Simulation summary

[optB86b-vdW] orthorhombic aluminium oxychloride (AlOCl) in Pmmn, #59: E_exf = 18.0 meV Å⁻²